Simulation summary

compound; symmetry; functional; L* value; a* (CIELAB colour); b* value; C*ab
Ca1 Hf2 Ir3; No. 123; r2SCAN; 74; 6; 15; 16
P2 S1 Zr6; No. 12; r2SCAN; 76; 1; 2; 2
Hf4AuGa3; Pmm2; r2SCAN; 73; 3; 9; 10
Ir2 Ni5 W2; No. 2; r2SCAN; 82; 1; -1; 1
SrCaCu4Al2; P-6m2; r2SCAN; 83; -1; 4; 4
A15 Mo3Al; -; r2SCAN; 81; -1; 3; 3
Cu4 Hf1 Sc3; No. 166; r2SCAN; 69; 2; 10; 10
Cu1 Ni2 Sc2; No. 15; r2SCAN; 79; 0.00; 0.00; 1
As1 B1 Ta2; No. 194; r2SCAN; 74; 2; 6; 6
Ba2 Cu2 Zn15; No. 166; r2SCAN; 87; -1; 0.00; 1
VNi2B4; Immm; r2SCAN; 77; -1; 5; 5
Mg1 Ni4 Sc5; No. 123; r2SCAN; 70; 2; 3; 4
ordered In1.5Ga0.5Bi; No. 26; r2SCAN+rVV10; 89; 1; 0.00; 1
C15 CaPt2; No. 227; r2SCAN; 80; 0.00; 6; 6
LaZn2Si2; I4/mmm; r2SCAN; 78; 5; 3; 6
Mo1 Pd1 Zr2; No. 123; r2SCAN; 79; 0.00; 0.00; 0.00
Ga1 Mo5 Ta6; No. 71; r2SCAN; 80; 1; 3; 3
Ag4 Se1 Te2; No. 12; r2SCAN; 70; -1; 5; 5
Ag1 Al2 V1; No. 123; r2SCAN; 76; 3; 2; 3
Ga2 Th1; No. 191; r2SCAN; 78; 3; 3; 4
Ag5 In1 Zn4; No. 123; r2SCAN; 88; 1; -2; 2
Ge1 La2 Pd4 Pt2; No. 139; r2SCAN; 74; 3; 1; 3
Cr1 Si2; No. 139; r2SCAN; 73; 1; -4; 4
Bi4 Ca1 Pd6; No. 187; r2SCAN; 76; 3; 5; 6
Sr2Ni2Si; R-3m; r2SCAN+rVV10; 70; 9; -4; 10
Ge1 Li1 Sc1; No. 189; r2SCAN; 78; 1; -3; 3
Al1 Au1 Pd1; No. 2; r2SCAN; 80; 1; 6; 6
Au1 Ga3 Ge2 Sr3; No. 189; r2SCAN; 83; -2; 8; 8
Zr5AlSn3; P63/mcm; r2SCAN; 76; 1; 5; 5
P2 Sc6 Zn1; No. 189; r2SCAN; 73; 4; 13; 14
Rh2MnSi; Fm-3m; r2SCAN; 72; 2; 1; 2
BaRh2Sn2; I4/mmm; r2SCAN; 76; 0.00; 2; 2